Calculated properties

| Crystal | Symmetry | Functional | Remark | Result |
|---|---|---|---|---|
| RuNbO4 | I41md | PBEsol | doubtful | cell volume V (Z = 4) 263.5 Å³ |
| OsGa3 | P42/mnm | r2SCAN+rVV10 | - | unit cell volume (Z = 4) 282.7 Å³ |
| InAlS3 | Cmc21 | SevenNet-l3i5+D3(BJ) (machine-learned potential) | - | unit cell volume (Z = 4) 441.5 Å³; volume per atom 22.08 Å³ |
| HfZrO4 | I-4m2 | PBEsol | - | volume of the unit cell 167.9 Å³; number of atoms in the cell 12 |
| CuPb2O2ClBr | I4mm | MACE-MPA-0 (machine-learned potential) | - | unit-cell volume (Z = 2) 295.9 Å³ |
| Cd3S2Se | Imm2 | Stillinger-Weber (force field) | - | unit-cell volume 309.0 Å³; number of atoms in the cell 12 |
| Pt5Ca | P6/mmm | r2SCAN | - | volume of the conventional unit cell 108.8 Å³; number of atoms in the cell 6 |
| V2SeS | Pmc21 | PBEsol | - | conventional cell volume (8 atoms) 113.3 Å³ |
| InScYN3 | Cmcm | PET-OMat-S+D3(BJ) (machine-learned potential) | - | cell volume V 308.0 Å³; number of atoms in the cell 24 |
| CoKO2 | P63/mmc | AM05 | - | volume of the unit cell 87.10 Å³; number of atoms in the cell 8 |
| Ag3SbSe3 | P21/c | r2SCAN | - | cell volume 689.9 Å³; number of formula units Z 4 |
| Ga2InRu | Pmn21 | r2SCAN+rVV10 | - | cell volume V 303.8 Å³; number of atoms in the cell 16; volume per atom 18.99 Å³ |
| InPd2La2 | P4/mbm | r2SCAN | - | unit cell volume (10 atoms) 248.7 Å³ |
| ZrHf2InRb3CsSbO12 | P1 | r2SCAN | - | cell volume V (Z = 1) 363.5 Å³ |
| VBaS3 | C2221 | PBEsol | - | cell volume V (Z = 4) 416.0 Å³ |
| TlLi2Cl3 | Immm | PBEsol | - | unit cell volume (Z = 2) 261.1 Å³ |
| Cu7Ni2 | P-31m | r2SCAN | - | volume of the unit cell 100.4 Å³; number of atoms in the cell 9 |
| ordered Sc0.75Al0.25N | P-6m2 | PBEsol | - | volume of the unit cell 99.47 Å³; number of atoms in the cell 8 |
| WTaTe4 | P-6m2 | optB88-vdW | - | unit cell volume 168.3 Å³; number of formula units Z 1 |
| SnHfSc | P4/nmm | r2SCAN | - | cell volume V 140.0 Å³; number of atoms in the cell 6; volume per atom 23.33 Å³ |
| SnTiSe4 | Imma | SevenNet-0 (machine-learned potential) | - | unit cell volume (Z = 4) 614.8 Å³ |
| yellow-phase RbSnI3 | Pnma | r2SCAN+rVV10 | - | conventional cell volume 825.2 Å³; number of formula units Z 4; volume per atom 41.26 Å³ |
| Zn5Mg3Co | P-62m | r2SCAN | - | cell volume V 138.4 Å³; number of atoms in the cell 9 |
| HfNI | R-3m | r2SCAN | - | conventional cell volume (hexagonal axes, Z = 6) 385.7 Å³ |